DFT results

We ran r2SCAN+U on ZnFeSn2O6 (P1) and found that its conventional cell volume is 115.9 Å³ and its number of formula units Z is 1. We ran SevenNet-0 (machine-learned potential) on CsKTl2Pb2 (P4mm) and found that its cell volume is 259.9 Å³ and its number of formula units Z is 1. We ran PBEsol on AlB2-type TaB2 (P6/mmm) and found that its unit-cell volume is 27.15 Å³, its number of atoms in the cell is 3 and its volume per atom is 9.050 Å³. We ran SevenNet-0 (machine-learned potential) on K2AgCl (Cmcm) (remark: doubtful: it relaxed to a cell whose proportions differ from the given one's by over 8%) and found that its volume of the unit cell is 602.9 Å³ and its number of formula units Z is 4. When Sr3ONF (Imm2) is calculated with r2SCAN, the volume of the conventional unit cell is 218.5 Å³, the number of atoms in the cell is 12 and the volume per atom is 18.21 Å³. We ran PET-MAD-S 1.6 (machine-learned potential) on In2GaAs3 (Cmc21) and found that its conventional cell volume (Z = 4) is 636.2 Å³. We ran HSE06 on ScTiRh (P4/nmm) and found that its volume of the conventional unit cell (6 atoms) is 106.1 Å³. When AlSb (Pmmn) is calculated with PET-OMat-S (machine-learned potential), the unit cell volume is 94.21 Å³ and the number of atoms in the cell is 4. We ran HSE06+D3 on barite-type KClO4 and found that its unit cell volume (24 atoms) is 353.8 Å³. When CaTiGe2O7 (C2) is calculated with r2SCAN, the unit cell volume is 273.7 Å³ and the number of formula units Z is 2. We ran MACE-MPA-0 (machine-learned potential) on CuFeTa2O7 (C2) and found that its unit-cell volume (22 atoms) is 301.8 Å³. We ran BLYP on Ba2BiPbS6 (P4/mmm) and found that its unit-cell volume is 320.1 Å³, its number of atoms in the cell is 10 and its volume per atom is 32.01 Å³. We ran r2SCAN on TiSi2N4 (P21/m) and found that its unit cell volume is 160.9 Å³, its number of formula units Z is 2 and its volume per atom is 11.49 Å³. When MnCN2 (Pnma) is calculated with r2SCAN+rVV10, the unit-cell volume (16 atoms) is 205.4 Å³ and the volume per atom is 12.84 Å³. We ran PBEsol on Sn2HgBi2 (P-1) and found that its unit-cell volume is 141.3 Å³, its number of formula units Z is 1 and its volume per atom is 28.25 Å³. When KLuTe2 (R-3m) is calculated with r2SCAN+rVV10, the cell volume V (hexagonal axes) is 404.4 Å³, the number of atoms in the cell is 12 and the volume per atom is 33.70 Å³. We ran r2SCAN+D3(BJ) on AlB3N2P2 (Cm) and found that its cell volume V is 195.0 Å³ and its number of atoms in the cell is 16. When CdIr2Ga2 (P4/mbm) is calculated with PET-MAD-S 1.6 (machine-learned potential), the unit-cell volume (Z = 2) is 154.1 Å³. We ran r2SCAN on TiVGaC (P63mc) and found that its unit cell volume (8 atoms) is 100.6 Å³. When K2NiF4-type Sr2FeO4 is calculated with r2SCAN+rVV10, the unit cell volume (Z = 2) is 180.6 Å³. When LiNbS3 (R3c) is calculated with PBE, the unit-cell volume (hexagonal axes) is 588.4 Å³ and the number of atoms in the cell is 30. We ran r2SCAN+rVV10 on Pb4SnSe5 (I4/m) and found that its cell volume is 570.6 Å³, its number of atoms in the cell is 20 and its volume per atom is 28.53 Å³. We ran PBEsol on Ba3WO6 (C2/m) and found that its unit cell volume (Z = 2) is 331.2 Å³ and its volume per atom is 16.56 Å³. When CsSrCaO6Br (R3) is calculated with PBEsol, the conventional cell volume (hexagonal axes, 30 atoms) is 483.5 Å³ and the volume per atom is 16.12 Å³.